DFT results

* ordered Sr0.5Ca0.5RhSi (space group #99): r²SCAN formation energy relative to the convex hull 19 meV per atom, E_coh per atom 4.87 eV per atom, N(EF) 0.45 per eV per atom, band-structure Sommerfeld coefficient γ_band 3.18 mJ/(mol K²), density 4.84 g/cm^3
* V8Nb3Hf (space group #156): r²SCAN formation energy relative to the convex hull 6 meV per atom, E_coh per atom 5.29 eV per atom, N(EF) 1.26 per eV per atom, band-structure Sommerfeld coefficient γ_band 35.6 mJ/(mol K²), density 7.82 g/cm^3, formation energy with SOC -0.043 eV per atom
* Y2LaSrS4 (space group #10): r²SCAN formation energy relative to the convex hull 26 meV per atom, E_coh per atom 5.56 eV per atom, N(EF) 0.41 per eV per atom, band-structure Sommerfeld coefficient γ_band 7.76 mJ/(mol K²), density 4.71 g/cm^3
* Zn2CuMg8 (space group #12): r²SCAN formation energy relative to the convex hull 53 meV per atom, E_coh per atom 1.89 eV per atom, N(EF) 0.29 per eV per atom, band-structure Sommerfeld coefficient γ_band 7.6 mJ/(mol K²), density 3.02 g/cm^3
* Sc5In4Ga (space group P4/mmm): r²SCAN formation energy relative to the convex hull 13 meV per atom, E_coh per atom 3.83 eV per atom, N(EF) 0.55 per eV per atom, band-structure Sommerfeld coefficient γ_band 12.9 mJ/(mol K²), density 5.81 g/cm^3
* Mn4Cu3O12 (space group #71): r²SCAN+U formation energy relative to the convex hull 78 meV per atom, N(EF) 0.09 per eV per atom, band-structure Sommerfeld coefficient γ_band 4.0 mJ/(mol K²), density 5.55 g/cm^3
* Sc5Mg2Rh2Ag (space group P4/mbm): r²SCAN formation energy relative to the convex hull 45 meV per atom, E_coh per atom 4.19 eV per atom, N(EF) 0.79 per eV per atom, band-structure Sommerfeld coefficient γ_band 18.6 mJ/(mol K²), density 4.60 g/cm^3
* CaPtZn2Ge (space group Imm2): r²SCAN formation energy relative to the convex hull 99 meV per atom, E_coh per atom 3.48 eV per atom, N(EF) 0.43 per eV per atom, band-structure Sommerfeld coefficient γ_band 5.05 mJ/(mol K²), density 7.92 g/cm^3, formation energy with SOC -0.547 eV per atom
* Al9Co4Ti11 (space group #65): r²SCAN formation energy relative to the convex hull 16 meV per atom, E_coh per atom 4.74 eV per atom, N(EF) 0.48 per eV per atom, band-structure Sommerfeld coefficient γ_band 27.1 mJ/(mol K²), density 4.62 g/cm^3
* ordered YTe0.5Se0.375S0.125 (space group #166): r²SCAN+rVV10 formation energy relative to the convex hull 39 meV per atom, E_coh per atom 5.34 eV per atom, N(EF) 0.32 per eV per atom, band-structure Sommerfeld coefficient γ_band 1.50 mJ/(mol K²), density 5.96 g/cm^3, formation energy with SOC -1.838 eV per atom
* ZnIr3Ca2Si4 (space group #115): r²SCAN formation energy relative to the convex hull 94 meV per atom, E_coh per atom 5.33 eV per atom, N(EF) 0.49 per eV per atom, band-structure Sommerfeld coefficient γ_band 11.6 mJ/(mol K²), density 8.20 g/cm^3, formation energy with SOC -0.759 eV per atom
* Ga2InZnBa (space group #44): r²SCAN formation energy relative to the convex hull 30 meV per atom, E_coh per atom 2.76 eV per atom, N(EF) 0.38 per eV per atom, band-structure Sommerfeld coefficient γ_band 4.50 mJ/(mol K²), density 6.37 g/cm^3